r²SCAN gives In2TeS (Pmn21) (uniaxial ε_[001] = +2%, ε⊥ = 0) a low-frequency dielectric constant of 15.9. HSE gives Na5NiO2(CO3) (Pmm2) a magnitude of the largest Ni magnetic moment within atomic spheres of 0.93 μ_B. r2SCAN+rVV10 predicts that AgCu2NbSe4 (P-42m) has an elastic modulus c11 of 78.6 GPa, an elastic modulus c12 of 17.2 GPa, an elastic modulus c13 of 14.3 GPa, an elastic modulus c33 of 67.9 GPa, an elastic modulus c44 of 11.5 GPa and an elastic modulus c66 of 20.7 GPa. r2SCAN+rVV10 predicts that KEuPSe4 (P21/m) has a band-gap shift per unit pressure of -22.5 meV/GPa, a calculated band-gap deformation potential dE_g/d ln V of 0.47 eV, a calculated derivative of the smallest direct gap with respect to ln V of 0.46 eV, a volume scaling exponent of the magnetic moment of 0.01 and a bulk modulus B of 20.7 GPa. r²SCAN predicts that the Mössbauer signal from 193Ir nuclei in MoIr2Si3 (Pmc21) has an average Mössbauer isomer shift (IS) referenced to iridium metal of -0.01 mm/s. r²SCAN gives NaZn3(H2AsO4)(AsO4)2 (C2/c) an energy separation between the two highest valence bands of 0.00 eV. HSE gives lithium hydrogen selenite(001) (P212121) (terminated by O over H, from the bulk band edges) a surface EA of 1.42 eV. r2SCAN+rVV10 gives Fm-3m Ag(111) on Fd-3m MgSc2S4(110) a d_min (film–substrate) of 2.49 Å and an interface dipole barrier of -0.0889 eV. r2SCAN+rVV10 gives a hexagonal TaB2(0001)/monoclinic AlGa3N4(010) [wurtzite (11-20)] junction a d_min (film–substrate) of 2.11 Å and an interface dipole barrier of 1.08 eV. HSE predicts that Ti-site Al paired with Ti-site Nb in anatase titania (I41/amd) (remark: the host may rearrange around Al_Ti–Nb_Ti(+2)) has a (+2/+1) defect level above the top of the valence band of 0.56 eV and a (+2/+1) defect level below the bottom of the conduction band of 3.09 eV. r2SCAN+rVV10 predicts that a cubic AlP(110)/monoclinic Bi2In4S9(001) junction, coincidence cell 2 has a separation work of 1.27 J/m², a d_min (film–substrate) of 2.26 Å and an interface dipole barrier of 0.139 eV. r²SCAN gives TaRu6In5 (Cmmm) an average partial charge on tantalum by Bader partitioning of 1.43 e, an average partial charge on ruthenium by Bader partitioning of -0.70 e and an average partial charge on indium by Bader partitioning of 0.55 e. r²SCAN predicts that Pd7In3 (C2/m) has a spectral reflectance R(λ) at 450 nm of 56 %, a spectral reflectance R(λ) at 550 nm of 62 %, a spectral reflectance R(λ) at 633 nm of 66 % and a spectral reflectance R(λ) at 650 nm of 66 %. r2SCAN+rVV10 predicts that Si-site Ge in Fe2Al3Si (Fd-3m) (substitution level 1/4) has an energy of substitution of 1.04 eV. r²SCAN predicts that ZrTa3Al2 (Fmm2) has a mass per unit volume of 10.64 g/cm3, an average nearest-neighbour interatomic distance of 2.699 Å, an a-axis lattice constant of 5.182 Å, a cell parameter along the b axis of 9.181 Å, a c lattice constant of 9.026 Å and an average bond length from Al to its 10 closest atoms of 2.725 Å. r2SCAN + spin-orbit coupling gives chalcopyrite InGaSb2 (remark: The undoped crystal's own electrons and holes change the coefficient by 10 μV/K or more up to 10¹⁸ per cm³ at 300 K, up to 10¹⁹ at 600 K and up to 10¹⁹ at 900 K, and the second set's often at heavier doping and lower temperature too. Those values, of which some even have their sign reversed, hang on the gap, and on giving electrons and holes the same relaxation time. r2SCAN usually makes a gap too narrow. HSE06 gives these bands a gap of 0.39 eV) a σ/τ (undoped, 300 K) of 0.16 ×10¹⁸ per Ω m s, a σ/τ (undoped, 600 K) of 0.59 ×10¹⁸ per Ω m s and a σ/τ (undoped, 900 K) of 1.3 ×10¹⁸ per Ω m s.